First-principles data

Fe2Pt3Ni3 (space group P4mm) was studied in GGA-PBE (remark: another spin order may be lower), where its magnetic moment equals 9.17 μB/formula unit.

Within HSE, L10 NiMn (remark: other calculations of this phase find no net moment) is found to have a net magnetic moment of 5.0 μB per formula unit.

Within r²SCAN, LaInS3 (space group Pnma) is found to have a total spin moment per formula unit of 0.00 μB.

MgCl2 (anhydrous magnesium chloride) (space group Fm-3m) was studied in vdW-DF-cx, where its net moment m per formula unit equals 0.00 Bohr magnetons.

Within r²SCAN+rVV10, Cs2TiAl2As4 (space group P42/mcm) is found to have a total magnetic moment per formula unit of 0.00 μB.

Within LDA, Zr2WVO8 (space group Cmmm) (remark: another spin order may be lower) is found to have a magnetic moment of 2.86 μB per formula unit.

FePd3B4 (space group Pmm2) was studied in r²SCAN (remark: another spin order may be lower), where its magnetic moment equals 1.79 μB/formula unit.

Within r²SCAN, LaThCo4B4 (space group Cmmm) is found to have a net magnetic moment of 0.00 μB/formula unit.